monoclinic MgPdSn2 (space group P21/m) / r2SCAN meta-GGA / energy above the convex hull 90 meV per atom / cohesion energy 3.40 eV atom⁻¹ / density of states at the Fermi level 0.31 per eV per atom / band-structure Sommerfeld coefficient γ_band 2.92 mJ/(mol K²) / mass density 7.09 g/cm^3 / formation energy E_f calculated with spin–orbit coupling (SOC) -0.318 eV atom⁻¹
trigonal Ni2PtSb6 (space group P-31m) / r2SCAN meta-GGA / energy above the convex hull 40 meV per atom / cohesion energy 3.63 eV atom⁻¹ / density of states at the Fermi level 0.27 per eV per atom / band-structure Sommerfeld coefficient γ_band 5.76 mJ/(mol K²) / mass density 8.73 g/cm^3 / formation energy E_f calculated with spin–orbit coupling (SOC) -0.257 eV atom⁻¹